DFT results

Formula; Space group; Functional; Result
Bi2O2Se; I4/mmm; PBEsol; "volume of the conventional unit cell (Z = 2) 182.3 Å³; volume per atom 18.23 Å³"
CaK₂SiS₄; Pc; HSE06; "unit cell volume 434.4 Å³; number of formula units Z 2"
V2Al; I4/mmm; HSE06; cell volume V (6 atoms) 83.34 Å³
cubic perovskite TiLaO₃; -; PBEsol; "cell volume V 59.64 Å³; number of atoms in the cell 5; volume per atom 11.93 Å³"
Ti₂AsF; Pc; r2SCAN+rVV10; "unit cell volume (72 atoms) 1090 Å³; volume per atom 15.14 Å³"
fcc Zn; -; r2SCAN; conventional cell volume (4 atoms) 57.36 Å³
PbI₂; P3̄m1; PBE; "volume of the conventional unit cell 148.4 Å³; number of formula units Z 1; volume per atom 49.46 Å³"
AlInTe₃; C2/m; r2SCAN+D3(BJ); conventional cell volume (Z = 4) 672.2 Å³
Sc2Co3Ni; P63/mmc; r2SCAN; "unit cell volume 164.4 Å³; number of formula units Z 2"
zinc blende AlP; -; GFN1-xTB (tight binding); "unit cell volume 171.9 Å³; number of atoms in the cell 8"
ordered Hf₀.₂₅Zr₀.₇₅O₂; P1̄; r2SCAN; "unit cell volume 281.8 Å³; number of atoms in the cell 24; volume per atom 11.74 Å³"
NbSbO₄; P2₁/c; HSE06; volume of the unit cell (24 atoms) 328.6 Å³
CoCu3Al2; P4mm; PBEsol; "unit cell volume 71.36 Å³; number of atoms in the cell 6"
Al4N3As; Pmm2; HSEsol; "unit cell volume 99.31 Å³; number of formula units Z 1; volume per atom 12.41 Å³"
GaCu2InO4; P-3m1; MACE-MPA-0 (machine-learned potential); "unit cell volume 103.6 Å³; number of atoms in the cell 8; volume per atom 12.95 Å³"
Ca2LaZn4Si4; Immm; r2SCAN; cell volume V (22 atoms) 438.5 Å³
Lu4SnCN2; P3m1; PBE; "unit cell volume (Z = 1) 136.7 Å³; volume per atom 17.09 Å³"
Mg2MnF6; P-31m; r2SCAN+U; volume of the conventional unit cell (9 atoms) 103.4 Å³
Sr₂Ge; Fm3̄m; r2SCAN; unit cell volume (12 atoms) 447.0 Å³
NaAlO2; P41212; r2SCAN; "unit-cell volume 198.7 Å³; number of formula units Z 4; volume per atom 12.42 Å³"
Ga2Te5; C2/m; rev-vdW-DF2; "volume of the unit cell (14 atoms) 443.6 Å³; volume per atom 31.69 Å³"
SrSnWO6; P312; PBEsol; "unit-cell volume 129.7 Å³; number of atoms in the cell 9"
IrCo₂Mn₃Si₆; C2/m; r2SCAN-L; "unit-cell volume (24 atoms) 265.2 Å³; volume per atom 11.05 Å³"
SnPd₂Ba; Pnma; r2SCAN; "volume of the unit cell 389.3 Å³; number of formula units Z 4; volume per atom 24.33 Å³"